First-principles data

Q: What does DFT-PBEsol give for La4Au3Cu (Pmm2)?
A: The density of states within about 0.2 eV of the Fermi energy is 0.810 states/eV per atom.

Task: estimate the BLYP result for Al2GaNiAu2Ti3 (Amm2, orthorhombic).
Answer: density of states within about 0.2 eV of the Fermi energy 0.798 states/eV per atom

Task: estimate the vdW-DF2 result for BaAgZn2Ga (Imm2) (at 4 GPa).
Answer: density of states within about 0.2 eV of the Fermi energy 0.540 states/eV per atom

Task: estimate the DFT-HSE06 result for TiCu2Ge (P4/mmm).
Answer: density of states within about 0.2 eV of the Fermi energy 0.313 states/eV per atom, ⟨v_F⟩ 5.286 10⁵ m/s, Hill shear modulus 56.29 GPa, aggregate Young's modulus Y (VRH) 147.6 GPa, C11 193.9 GPa and C12 151.8 GPa

Q: What does DFT-PBEsol give for CuScTe2 (R-3m, rhombohedral)?
A: The density of states within about 0.2 eV of the Fermi energy is 0.148 states/eV per atom, the Hill shear modulus is 21.87 GPa, the aggregate Young's modulus Y (VRH) is 59.29 GPa, the C11 is 104.5 GPa, the C12 is 41.79 GPa and the C13 is 53.84 GPa.

Task: estimate the DFT-PBEsol result for Ni3Co5Fe2 (P3m1, trigonal).
Answer: density of states within about 0.2 eV of the Fermi energy 1.053 states/eV per atom, degree of spin polarisation around E_F -54.40 % and largest on-site spin moment 2.248 μ_B

Task: estimate the DFT-HSE06 result for TiNbO4 (I-4m2) (+1% uniaxial strain along [001]).
Answer: density of states within about 0.2 eV of the Fermi energy 0.138 states/eV per atom, degree of spin polarisation around E_F 64.06 %, largest on-site spin moment 0.626 μ_B, E_strained − E_unstrained 0.507 meV/atom and tension-positive uniaxial stress 1.323 GPa

Q: What does SG4 give for ZnAu3Sc2Mg2 (P-4m2, tetragonal)?
A: The density of states within about 0.2 eV of the Fermi energy is 0.505 states/eV per atom.

Q: What does DFT-PBEsol give for CuSr2H6 (P-3m1, trigonal)?
A: The density of states within about 0.2 eV of the Fermi energy is 0.194 states/eV per atom, the Hill shear modulus is 35.33 GPa, the aggregate Young's modulus Y (VRH) is 87.07 GPa, the C11 is 111.1 GPa, the C12 is 41.06 GPa and the C13 is 24.32 GPa.

Task: estimate the DFT-HSE06 result for NbSiP (P4/nmm) (+3% shear strain between [001] and [110]).
Answer: density of states within about 0.2 eV of the Fermi energy 0.154 states/eV per atom, E_strained − E_unstrained 1.626 meV/atom and tangential stress 1.725 GPa

Q: What does DFT-r2SCAN give for AlAg(0001) surface (P63/m, hexagonal) (9.4 Å thick film)?
A: The density of states within about 0.2 eV of the Fermi energy is 0.290 states/eV per atom.

Q: What does MN12-SX give for HgAsSb (P4/nmm, tetragonal)?
A: The density of states within about 0.2 eV of the Fermi energy is 0.288 states/eV per atom.

Q: What does DFT-HSE06 give for GaSc3O (Cmcm, orthorhombic)?
A: The density of states within about 0.2 eV of the Fermi energy is 0.504 states/eV per atom.

Task: estimate the DFT-r2SCAN result for Cu2Zn (Fd-3m, cubic).
Answer: density of states within about 0.2 eV of the Fermi energy 0.367 states/eV per atom

Task: estimate the vdW-DF3-opt1 result for HfNi2Al5 (I4/mmm) (-4.5% biaxial strain in the (001) plane).
Answer: density of states within about 0.2 eV of the Fermi energy 0.262 states/eV per atom, E_strained − E_unstrained 50.32 meV/atom and direction-averaged in-plane stress σ_ip (positive for tension) -13.34 GPa

Q: What does DFT (LDA) give for PdCoZr4(101) surface (P4/mcc, tetragonal) (4.1 Å thick film)?
A: The density of states within about 0.2 eV of the Fermi energy is 1.255 states/eV per atom.

Q: What does r²SCAN+rVV10 give for hydrogen chloride (Fm-3m, cubic) (1.5 GPa)?
A: The density of states within about 0.2 eV of the Fermi energy is 0.285 states/eV per atom and the ⟨v_F⟩ is 3.053 10⁵ m/s.

Task: estimate the DFT-HSE06 result for Ag2Au3 (C2/m, monoclinic) (+2.4% equibiaxial strain in (001), other strain components zero).
Answer: density of states within about 0.2 eV of the Fermi energy 0.223 states/eV per atom, E_strained − E_unstrained 14.81 meV/atom and direction-averaged in-plane stress σ_ip (positive for tension) 5.261 GPa

Q: What does r²SCAN+SOC give for VBaN3 (Cmcm, orthorhombic) (16 GPa)?
A: The density of states within about 0.2 eV of the Fermi energy is 0.165 states/eV per atom.

Q: What does DFT (LDA) give for HfTi5 (Amm2, orthorhombic)?
A: The density of states within about 0.2 eV of the Fermi energy is 1.204 states/eV per atom.

Q: What does DFT-r2SCAN give for Zr2RuIn (P4/mmm)?
A: The density of states within about 0.2 eV of the Fermi energy is 0.751 states/eV per atom and the ⟨v_F⟩ is 2.894 10⁵ m/s.

Q: What does LAK give for AlGa3N3As (Pm, monoclinic) ((001) in-plane biaxial strain of +1.2%)?
A: The density of states within about 0.2 eV of the Fermi energy is 0.022 states/eV per atom.

Task: estimate the DFT (LDA) result for WCoF6 (R-3, rhombohedral).
Answer: density of states within about 0.2 eV of the Fermi energy 0.760 states/eV per atom, degree of spin polarisation around E_F -100 % and largest on-site spin moment 2.315 μ_B

Task: estimate the DFT-HSE06 result for RhCu2Ru3Mo2 (Amm2, orthorhombic).
Answer: density of states within about 0.2 eV of the Fermi energy 0.502 states/eV per atom

Task: estimate the DFT-PBEsol result for SrCa3Zn2 (P4mm).
Answer: density of states within about 0.2 eV of the Fermi energy 0.779 states/eV per atom, Hill shear modulus 16.02 GPa, aggregate Young's modulus Y (VRH) 39.53 GPa, C11 50.20 GPa, C12 10.08 GPa and C13 16.88 GPa

Q: What does N12 give for FeMnGe2 (P4/mmm, tetragonal)?
A: The density of states within about 0.2 eV of the Fermi energy is 0.759 states/eV per atom, the ⟨v_F⟩ is 2.986 10⁵ m/s, the degree of spin polarisation around E_F is -38.42 % and the largest on-site spin moment is 0.633 μ_B.

Task: estimate the r²SCAN+rVV10 result for VZr2Se3Te3 (P3m1, trigonal).
Answer: density of states within about 0.2 eV of the Fermi energy 0.349 states/eV per atom, degree of spin polarisation around E_F 53.58 % and largest on-site spin moment 1.646 μ_B

Task: estimate the DFT-r2SCAN result for Sr2RhCoN (P4/mmm).
Answer: density of states within about 0.2 eV of the Fermi energy 0.397 states/eV per atom, degree of spin polarisation around E_F -2.05 %, Hill shear modulus 35.50 GPa, aggregate Young's modulus Y (VRH) 90.66 GPa, C11 108.5 GPa and C12 21.24 GPa

Q: What does optB88-vdW give for C54 titanium digermanide (Fddd, orthorhombic) (-3% uniaxial strain parallel to [010])?
A: The density of states within about 0.2 eV of the Fermi energy is 0.368 states/eV per atom.

Task: estimate the DFT-PBEsol result for NbHf2CN2 (I4mm, tetragonal).
Answer: density of states within about 0.2 eV of the Fermi energy 0.291 states/eV per atom

Task: estimate the DFT-PBEsol result for NiCoIr2 (C2/m, monoclinic).
Answer: density of states within about 0.2 eV of the Fermi energy 1.364 states/eV per atom, ⟨v_F⟩ 3.278 10⁵ m/s, degree of spin polarisation around E_F -12.65 % and largest on-site spin moment 1.519 μ_B

Task: estimate the TM result for Ti2AlC MAX phase (P63/mmc).
Answer: density of states within about 0.2 eV of the Fermi energy 0.348 states/eV per atom